Computed values

γ-titanium monohydride in #131
functional: r2SCAN
calculated band gap: 0.0 eV

Nd3S4 in #139
functional: r2SCAN
density: 4.98 g/cm³
energy above competing phases: 68 meV/atom
states at Fermi level: 0.24 per eV per atom
measured: Nd3S4 (I-43d): density = 6.02 g/cm³ (x-ray)

ScNiIrZn in #47
functional: r2SCAN
states at the Fermi level: 0.19 per eV per atom

potassium hydrogen cyanamide in #19
functional: r2SCAN and r2SCAN+rVV10
remark: signs depend on the cell's orientation
Pockels coefficient (r41): 0.30 pm/V
Pockels coefficient (r63): 0.30 pm/V
Pockels coefficient (r52): 0.29 pm/V

Cu3Ga3SiSe8 in #81
functional: r2SCAN + SOC
valence split off energy: 0.13 eV
valence spin splitting: 0.00 meV
valence spin splitting coefficient α: 0.10 eV Å
conduction spin splitting: 0.00 meV

YIrGa2 in Cmcm
functional: r2SCAN
field gradient Vzz (Y): -8.12 ×10²¹ V/m²
field gradient's asymmetry (Y): 0.74
field gradient Vzz (Ga): 6.21 ×10²¹ V/m²
field gradient's asymmetry (Ga): 0.09
quadrupole coupling size (Ga): 25.7 MHz
highest NQR line (Ga): 12.9 MHz

Ta7S12 in #12
functional: r2SCAN+rVV10
barrier to sliding: 2.20 meV/Å²
barrier to sliding, at the harder gap if there are two: 2.20 meV/Å²

olivine-type lithium tetrachlorozincate
functional: r2SCAN
r2SCAN gap without the coupling: 5.44 eV

BiBS3O12 in C2/c
functional: r2SCAN
field gradient Vzz (Bi): -8.84 ×10²¹ V/m²
field gradient's asymmetry (Bi): 0.78
quadrupole coupling size (Bi): 90.2 MHz
highest NQR line (Bi): 14.3 MHz
field gradient Vzz (B): 0.41 ×10²¹ V/m²
field gradient's asymmetry (B): 0.42

PtGeSe in Pca21
functional: r2SCAN+rVV10
bulk modulus: 140 GPa

film of orthorhombic SrHfO3(001) on cubic NiAl(110)
functional: r2SCAN+rVV10
remark: this method missed its lab check
electronic permittivity of the film along the normal: 4.13

Ca5(BO3)3F in #8
functional: r2SCAN
elastic constant (C11): 161 GPa
elastic constant (C12): 66.1 GPa
elastic constant (C13): 76.4 GPa
elastic constant (C22): 162 GPa
elastic constant (C23): 55.9 GPa
elastic constant (C33): 147 GPa